PaTa2B3O12 [C2/c] | HSE06 | calculated Eg 3.98 eV
intermetallic NbPd2Zn [#123] | r2SCAN | niobium electric field gradient (Vzz) -0.93 ×10²¹ V/m² | Nb-site field-gradient asymmetry parameter 0.00 | Nb quadrupolar coupling constant CQ (absolute value) 7.20 MHz | highest-frequency Nb NQR line 1.20 MHz | palladium electric field gradient (Vzz) 0.55 ×10²¹ V/m² | Pd-site field-gradient asymmetry parameter 0.00
AgAlSiTe4 [#82] | HSE06 | calculated Eg 1.79 eV
Bi6MnTe10 (bismuth manganese telluride) [#166] | r²SCAN+rVV10 | Bi RMS displacement per axis at 298 K 0.119 Å | Mn RMS displacement per axis at 298 K 0.123 Å | Te RMS displacement per axis at 298 K 0.109 Å
CoPtB (cobalt platinum boride) [#43] | r2SCAN | product of resistivity and electron mean free path along the least favourable axis 22.5 ×10⁻¹⁶ Ω m² | transport spin polarization 50 %
HgHfCl6 (mercury hafnium chloride) [#148] | LDA (remark: doubtful: it includes the strain energy of another functional's geometry) | formation enthalpy -1.52 eV atom⁻¹
ScNbC2 (scandium niobium carbide) [#194] | r2SCAN | g(EF) 0.16 per eV per atom
β-Ga2O3, O vacancy next to Ti incorporated on the Ga sublattice | r2SCAN | metastable (2+/3+) charge transition level above the VBM 2.35 eV | metastable (1+/2+) charge transition level above the VBM 0.94 eV
NaAlGe (sodium aluminum germanide) [#129], p-type transport | r²SCAN+SOC (remark: The undoped crystal's own electrons and holes change the coefficient by 10 μV/K or more up to 10²⁰ per cm³ at 300 K, up to 10²¹ at 600 K and up to 10²¹ at 900 K, and the second set's often at heavier doping and lower temperature too. Those values hang on the overlap, and on giving electrons and holes the same relaxation time. r2SCAN can close a real gap. HSE06 gives these bands no gap) | Seebeck coefficient at 600 K and a carrier concentration of 1e+18 cm⁻³ 51 uV/K | Seebeck coefficient at 600 K and a carrier concentration of 1e+19 cm⁻³ 52 uV/K | Seebeck coefficient at 600 K and a carrier concentration of 1e+20 cm⁻³ 60 uV/K | Seebeck coefficient at 600 K and a carrier concentration of 1e+21 cm⁻³ 62 uV/K
Cs2YScSe4 (cesium yttrium scandium selenide) [#164] | r²SCAN+rVV10 | nearest-neighbour bond length d(Sc–Se) 2.77 Å | nearest-neighbour bond length d(Y–Se) 2.86 Å | nearest-neighbour bond length d(Cs–Se) 3.53 Å
thortveitite (Sc2Si2O7) [#12] | r2SCAN | bulk modulus 173 GPa
Cs2KCo3Se6 (cesium potassium cobalt selenide) [#12], +2.4% (100) biaxial strain, out-of-plane dimension fixed | GW (G₀W₀@PBEsol) | calculated Eg 0.90 eV